Calculated properties

r²SCAN+U gives triclinic SrV4O10 in P-1 an effective DOS N_v (T = 300 K) of 4.2e+20 cm^-3, a spacing between the uppermost valence band and the next one of like spin of 0.00 eV and a splitting between the highest spin-up and highest spin-down valence states of 1.89 eV.
DFT-r2SCAN predicts that cubic Rb4KPu3O12 in Im-3m has an effective DOS N_v (T = 300 K) of 1.9e+20 cm^-3, a spacing between the uppermost valence band and the next one of like spin of 0.01 eV and a splitting between the highest spin-up and highest spin-down valence states of 0.89 eV.
r²SCAN+rVV10 gives tetragonal Ba4Co2S4I5 in I4/m an effective DOS N_v (T = 300 K) of 2.2e+20 cm^-3, a spacing between the uppermost valence band and the next one of like spin of 0.29 eV and a splitting between the highest spin-up and highest spin-down valence states of 0.11 eV.
r²SCAN+U predicts that SnV3O8 in Cm has an effective DOS N_v (T = 300 K) of 8.3e+20 cm^-3, a spacing between the uppermost valence band and the next one of like spin of 0.33 eV and a splitting between the highest spin-up and highest spin-down valence states of 1.97 eV.
r²SCAN+U gives ZnCr2O(PO4)2 in Pnma an effective DOS N_v (T = 300 K) of 5.7e+20 cm^-3, a spacing between the uppermost valence band and the next one of like spin of 0.00 eV and a splitting between the highest spin-up and highest spin-down valence states of 1.59 eV.
r²SCAN+U+rVV10 predicts that triclinic C8H13BaCoNO10 in P-1 has an effective DOS N_v (T = 300 K) of 1.5e+20 cm^-3, a spacing between the uppermost valence band and the next one of like spin of 0.05 eV and a splitting between the highest spin-up and highest spin-down valence states of 0.46 eV.
r²SCAN+U predicts that triclinic CoCr2Ti3(PO4)6 in P1 has an effective DOS N_v (T = 300 K) of 5.6e+20 cm^-3, a spacing between the uppermost valence band and the next one of like spin of 0.52 eV and a splitting between the highest spin-up and highest spin-down valence states of 1.14 eV.
DFT-r2SCAN predicts that orthorhombic La3EuO4Cl4 in Pmm2 has an effective DOS N_v (T = 300 K) of 1.1e+20 cm^-3, a spacing between the uppermost valence band and the next one of like spin of 0.03 eV and a splitting between the highest spin-up and highest spin-down valence states of 0.34 eV.
r²SCAN+rVV10 gives monoclinic C11H12Cl4CuN2 in C2/c an effective DOS N_v (T = 300 K) of 4.5e+20 cm^-3, a spacing between the uppermost valence band and the next one of like spin of 0.00 eV and a splitting between the highest spin-up and highest spin-down valence states of 0.08 eV.
r²SCAN+U gives triclinic Sr16V12O39 in P1 an effective DOS N_v (T = 300 K) of 2.9e+20 cm^-3, a spacing between the uppermost valence band and the next one of like spin of 0.00 eV and a splitting between the highest spin-up and highest spin-down valence states of 0.03 eV.
r²SCAN+U predicts that rhombohedral YMn3(BO3)4 in R3 has an effective DOS N_v (T = 300 K) of 4.1e+20 cm^-3, a spacing between the uppermost valence band and the next one of like spin of 0.05 eV and a splitting between the highest spin-up and highest spin-down valence states of 1.09 eV.
DFT-r2SCAN predicts that monoclinic Ca2CmTaO6 in Pc has an effective DOS N_v (T = 300 K) of 5.2e+20 cm^-3, a spacing between the uppermost valence band and the next one of like spin of 0.00 eV and a splitting between the highest spin-up and highest spin-down valence states of 0.69 eV.
r²SCAN+U gives cubic CuFeF6 in Fm-3m an effective DOS N_v (T = 300 K) of 2.8e+20 cm^-3, a spacing between the uppermost valence band and the next one of like spin of 0.00 eV and a splitting between the highest spin-up and highest spin-down valence states of 0.29 eV.
DFT-r2SCAN gives monoclinic K2(O2)F2 in P2_1/c an effective DOS N_v (T = 300 K) of 1.3e+21 cm^-3, a spacing between the uppermost valence band and the next one of like spin of 0.00 eV and a splitting between the highest spin-up and highest spin-down valence states of 0.00 eV.
r²SCAN+rVV10 gives USn2F8 in C2/m an effective DOS N_v (T = 300 K) of 1.1e+21 cm^-3, a spacing between the uppermost valence band and the next one of like spin of 0.00 eV and a splitting between the highest spin-up and highest spin-down valence states of 1.81 eV.
DFT-r2SCAN gives monoclinic Na2CeYS4 in P2/m an effective DOS N_v (T = 300 K) of 1.3e+21 cm^-3, a spacing between the uppermost valence band and the next one of like spin of 2.02 eV and a splitting between the highest spin-up and highest spin-down valence states of 2.07 eV.
DFT-r2SCAN gives cubic K4ZnPu3O12 in Im-3m an effective DOS N_v (T = 300 K) of 3.1e+19 cm^-3, a spacing between the uppermost valence band and the next one of like spin of 0.28 eV and a splitting between the highest spin-up and highest spin-down valence states of 1.19 eV.